Simulation summary

- Am1 Fr1 Li1 O3 (Cmcm): DFT-HSE06 theoretical Eg (direct) 1.58 eV
- AuIn3O6 (P-1): DFT-r2SCAN distance to the convex hull 31 meV atom⁻¹, E_coh 4.17 eV per atom, mass per unit volume 8.56 g/cc, formation energy E_f calculated with spin–orbit coupling (SOC) -1.411 eV per atom
- Pt7Ni5 (Pmm2): DFT-PBEsol lowest optical-branch frequency at the BZ center (negative for an imaginary mode) 69.99 1/cm
- Ca1 Ho2 S4 (Pnma): DFT-r2SCAN shear modulus of elasticity 34.7 GPa, E 89.1 GPa, Poisson's ratio σ 0.28, mass per unit volume 5.05 g/cc, bulk modulus under hydrostatic loading 68.7 GPa, Ranganathan–Ostoja-Starzewski anisotropy index 0.57 [experimental value: density 5.1 g/cm³ (orthorhombic)]